r2SCAN+rVV10 run on MgPtSn (space group F-43m) finished: photon-energy span of the optically clear window above the lowest-lying plasmon mode = 0.00 eV, width of the photon-energy interval showing hyperbolic behaviour = 0.00 eV, chroma C* = 38, L* value = 91, a* = -7, b* (yellowness/blueness) = 37
PET-OMat-S (machine-learned potential) run on Pd₂CuIn (space group No. 156) finished: lowest ω_opt(Γ) (< 0 if imaginary) = 63.92 1/cm
r2SCAN run on Li2GaAlTe4 (space group I-4) finished: theoretical density = 4.28 g/cc, energy relative to competing phases = 1 meV atom⁻¹, cohesive energy per atom = 3.13 eV per atom
r2SCAN run on VFe₄Al₈ (space group No. 139) finished: cell volume per atom = 13.9 A^3/atom
r2SCAN run on TlAuO2 (space group Cmcm) finished: theoretical density = 9.41 g/cc, cohesive energy per atom = 3.20 eV per atom
MACE-MPA-0 (machine-learned potential) run on ZrNiSi₂ (space group No. 31), (001) biaxial strain, ε = +1% finished: elastic strain energy = 2.262 meV atom⁻¹, average of the two in-plane principal stresses (tension taken as positive) = 2.529 GPa
r2SCAN+U+rVV10 run on Mn₃O₄(OH)₂ (space group No. 12) finished: ΔHf = -1.72 eV per atom
r2SCAN run on tsumoite (bismuth monotelluride) finished: theoretical density = 7.45 g/cc, energy relative to competing phases = 11 meV atom⁻¹, cohesive energy per atom = 2.49 eV per atom [experiment: density = 8.16 g/cm³ (tsumoite, hexagonal)]
r2SCAN+rVV10, from the optical spectrum run on Y2GaS2 (space group P4/nmm) finished: free-carrier plasma energy = 4.90 eV
HSE06 run on olivine Mn₂GeS₄ finished: theoretical E_gap = 2.11 eV
PBEsol run on Fe3Co2, (0001) film, about 8 Å thick ({111} on the underlying cubic axes) finished: work function φ = 4.40 eV
r2SCAN+rVV10 run on GeCl2 (space group R-3) finished: net magnetic moment μ = 0.00 μB/atom